DFT results

| formula | symmetry | method | result |
|---|---|---|---|
| ZnRhO₃ | C2/m, #12 | r²SCAN | volume of the unit cell (20 atoms) 223.8 Å³; volume per atom 11.19 Å³ |
| L12-ordered Fe₃Pt | - | GGA-PBE | unit cell volume 51.99 Å³; number of atoms in the cell 4; volume per atom 13.00 Å³ |
| chalcopyrite CuInTe₂ | - | r2SCAN+rVV10 | volume of the conventional unit cell (16 atoms) 476.8 Å³ |
| Ta₅Nb₃Co | Imm2, #44 | HSE | volume of the conventional unit cell 307.1 Å³; number of formula units Z 2 |
| Ca3At4I2 | P-1 | HSE06+D3 | conventional cell volume (Z = 1) 396.4 Å³ |
| IrGa | R-3m, #166 | r²SCAN | unit cell volume (hexagonal axes, 6 atoms) 86.14 Å³ |
| Sc₂GeTe | R3m, #160 | LDA | conventional cell volume (hexagonal axes, Z = 3) 262.8 Å³ |
| ThCu₂Ge₂ | I4/mmm, #139 | r²SCAN | unit cell volume 175.4 Å³; number of atoms in the cell 10 |